According to r2SCAN, N$_2$SiZr$_4$ (Cmcm) has a nearest neighbours (Zr–N) of 2.23 Å and a nearest neighbours (Zr–Si) of 2.63 Å.

At the r2SCAN level, Ga$_3$Ni$_2$Sc (P6/mmm) shows a nearest neighbours (Ni–Ga) of 2.45 Å and a nearest neighbours (Sc–Ni) of 2.92 Å.

According to r2SCAN, Ag$_3$Au$_2$Sc$_4$ (P$\bar{3}$m1) has a nearest neighbours (Ag–Ag) of 2.74 Å, a nearest neighbours (Sc–Au) of 2.77 Å and a nearest neighbours (Sc–Ag) of 2.95 Å.

At the r2SCAN level, Au$_2$Ga$_2$MgY (P$\bar{3}$m1) shows a nearest neighbours (Au–Ga) of 2.56 Å, a nearest neighbours (Mg–Au) of 2.96 Å and a nearest neighbours (Y–Ga) of 3.18 Å.

At the r2SCAN+rVV10 level, Ge$_2$SbSe$_3$ (P2$_1$/m) shows a nearest neighbours (Ge–Se) of 2.45 Å and a nearest neighbours (Sb–Se) of 2.62 Å.

According to r2SCAN+rVV10, AsMgNaTe$_3$ (P2$_1$/m) has a nearest neighbours (As–Te) of 2.64 Å, a nearest neighbours (Mg–Te) of 2.79 Å and a nearest neighbours (Na–Te) of 3.11 Å.

At the r2SCAN level, B$_6$ScV$_2$ (P6/mmm) shows a nearest neighbours (B–B) of 1.70 Å, a nearest neighbours (V–B) of 2.37 Å and a nearest neighbours (Sc–B) of 2.39 Å.

At the r2SCAN level, FeHfRhSn (F$\bar{4}$3m) shows a nearest neighbours (Fe–Sn) of 2.76 Å, a nearest neighbours (Hf–Fe) of 2.76 Å and a nearest neighbours (Hf–Rh) of 2.76 Å.

According to r2SCAN+rVV10, KTaSe3 (P63mc) has a nearest neighbours (Ta–Se) of 2.46 Å and a nearest neighbours (K–Se) of 3.62 Å.

According to r2SCAN+rVV10, ZrF4 (Ccce) has a nearest neighbours (Zr–F) of 2.11 Å.

At the r2SCAN+U level, AgMnCl3 (R-3) shows a nearest neighbours (Mn–Cl) of 2.53 Å and a nearest neighbours (Ag–Cl) of 2.64 Å.

At the r2SCAN level, AgCaSn$_2$Zn (I$\bar{4}$m2) shows a nearest neighbours (Ag–Sn) of 2.75 Å, a nearest neighbours (Zn–Sn) of 2.75 Å and a nearest neighbours (Ca–Sn) of 3.47 Å.

According to r2SCAN, BNb$_4$Zn (P4/mcc) has a nearest neighbours (Nb–B) of 2.44 Å and a nearest neighbours (Zn–Zn) of 2.52 Å.

At the r2SCAN level, CrB-type PtTh shows a nearest neighbours (Th–Pt) of 3.00 Å.

According to r2SCAN+rVV10, Mn(C$_4$H$_4$N$_2$)$_2$(SeCN)$_2$ (C2/m) has a nearest neighbours (C–H) of 1.08 Å, a nearest neighbours (C–N) of 1.18 Å, a nearest neighbours (C–Se) of 1.77 Å and a nearest neighbours (Mn–N) of 2.12 Å.

According to r2SCAN, CuO$_6$SrTe$_2$ (C2/c) has a nearest neighbours (Te–O) of 1.84 Å, a nearest neighbours (Cu–O) of 1.93 Å and a nearest neighbours (Sr–O) of 2.58 Å.

At the r2SCAN level, Al$_3$Sc$_2$Zr (Imma) shows a nearest neighbours (Zr–Al) of 2.98 Å and a nearest neighbours (Sc–Al) of 2.99 Å.

According to r2SCAN, BiCaPd$_6$ (P4/mmm) has a nearest neighbours (Pd–Pd) of 2.85 Å, a nearest neighbours (Ca–Pd) of 2.87 Å and a nearest neighbours (Pd–Bi) of 2.87 Å.

At the r2SCAN level, Cu$_2$H$_8$Ra$_3$ (R$\bar{3}$m) shows a nearest neighbours (Cu–H) of 1.62 Å and a nearest neighbours (Ra–H) of 2.82 Å.

At the r2SCAN level, K$_2$O$_3$Se$_2$Ti$_2$ (C2/m) shows a nearest neighbours (Ti–O) of 1.87 Å, a nearest neighbours (Ti–Se) of 2.32 Å and a nearest neighbours (K–O) of 2.98 Å.

According to r2SCAN+rVV10, La2MgTe4 (I-42d) has a nearest neighbours (Mg–Te) of 2.95 Å and a nearest neighbours (La–Te) of 3.15 Å.

According to r2SCAN+rVV10, C$_6$H$_8$KN$_5$O$_2$ (C2/c) has a nearest neighbours (O–H) of 0.98 Å, a nearest neighbours (C–H) of 1.08 Å, a nearest neighbours (N–N) of 1.31 Å, a nearest neighbours (C–N) of 1.34 Å, a nearest neighbours (C–C) of 1.38 Å and a nearest neighbours (K–O) of 2.69 Å.

At the r2SCAN+rVV10 level, GaI$_7$Te (Pc) shows a nearest neighbours (Ga–I) of 2.55 Å and a nearest neighbours (Te–I) of 2.73 Å.

At the r2SCAN+rVV10 level, AgMgTe$_2$ (Amm2) shows a nearest neighbours (Mg–Te) of 2.84 Å and a nearest neighbours (Ag–Te) of 2.87 Å.